At the r²SCAN level, CuAlGeSe4 in I-4 shows a Se c-axis RMS displacement at 298 K of 0.101 Å and a u_rms,⊥c(Se, 298 K) of 0.101 Å.
At the r2SCAN+rVV10 level, C4MnNS5 in C2/c (at 4 GPa) shows a me* of 1.29 mₑ.
At the r²SCAN level, YCoGe in P4/nmm shows a nearest-neighbour Co–Ge distance of 2.46 Å and a nearest-neighbour Y–Co distance of 2.85 Å.
At the r2SCAN+rVV10 level, PbSe(110)/SrNb2O6(010) shows a separation work of 0.57 J m-2, a closest atomic contact across the interface of 2.56 Å and an interfacial dipole of 0.47 eV.
According to r2SCAN+rVV10 with HSE06 band edges, F-43m BN(100) on C2/c Li3TaO4(001) has a ΔEv (BN relative to Li3TaO4) of 2.40 eV and a ΔEc (BN relative to Li3TaO4) of 2.03 eV.
At the r2SCAN+U level, NiMnSc2O6 in P21/c shows a Ni root mean square displacement (1D RMSD) at 298 K of 0.061 Å, a Mn root mean square displacement (1D RMSD) at 298 K of 0.054 Å, a Sc root mean square displacement (1D RMSD) at 298 K of 0.070 Å and an O root mean square displacement (1D RMSD) at 298 K of 0.075 Å.
According to r2SCAN+rVV10, In3ZrF7 in P1 has a switching energy barrier ΔE (upper limit) of 85.7 meV atom⁻¹, an upper bound on the polar well depth of 26.5 meV atom⁻¹ and an energy of the nonpolar reference structure relative to the polar phase of 26.5 meV atom⁻¹.
At the r²SCAN level, Fe2TiSi in Fm-3m (at 300 K) shows a size of cubic forces relative to harmonic forces in per cent for classical thermal motion of 9, a 4ph percentage of the scattering rate of heat-carrying modes of 7 and a percentage contribution of tunneling to thermal conductivity of 0.00.
At the r2SCANh level, BaMg6Al6Ti2O20 in R-3 shows a net spin moment of 0.00 Bohr magnetons per atom.
At the r²SCAN level, LaGaOSe2 in Pca21 shows a mean atoms-in-molecules (AIM) basin volume for La of 20.2 Å3, a mean atoms-in-molecules (AIM) basin volume for Ga of 13.7 Å3, a mean atoms-in-molecules (AIM) basin volume for O of 13.6 Å3 and a mean atoms-in-molecules (AIM) basin volume for Se of 31.4 Å3.
At the r²SCAN level, Hf2MnRh in P4/mmm shows a σ_abs/V for a small spherical nanoparticle in water at λ = 400–700 nm of 11 μm²/μm³ and a σ_abs/V for a small spherical nanoparticle in water at λ = 700–1350 nm of 4.8 μm²/μm³.
According to r2SCAN+rVV10, Pmmn TaNi3(001) on P-6m2 WC(11-20) has a separation work of 4.78 J m-2, a closest atomic contact across the interface of 2.12 Å and a work function of TaNi3 minus that of WC of 0.136 eV.
According to r²SCAN, Dy2Hf2Mo7O28 in C2/c has a nearest-neighbour Mo–O distance of 1.73 Å, a nearest-neighbour Hf–O distance of 2.03 Å and a nearest-neighbour Dy–O distance of 2.26 Å.
At the r2SCAN+U level, CuNi9O10 in P-1 shows an elastic constant C44 of 91.4 GPa, an elastic constant C55 of 93.8 GPa, an elastic constant C66 of 110 GPa, an elastic constant C14 of -9.0 GPa, an elastic constant C15 of 4.2 GPa and an elastic constant C16 of -25.6 GPa.
According to HSE06 + SOC, AgBi2CuO2Se2 in P-4m2 has an intrinsic Seebeck coefficient along the a axis at 600 K of -331 μV/K, an intrinsic Seebeck coefficient along the a axis at 900 K of -260 μV/K, an intrinsic c-axis thermopower at 600 K of -244 μV/K and an intrinsic c-axis thermopower at 900 K of -145 μV/K.
At the r2SCAN+rVV10 level, K2LiInBi2 in Ibam (at 300 K) shows an upper cut-off frequency enclosing 50% of the integrated spectral thermal conductivity κ(ω) for 100 nm grains of 31 cm-1 and an upper cut-off frequency enclosing 90% of the integrated spectral thermal conductivity κ(ω) for 100 nm grains of 98 cm-1.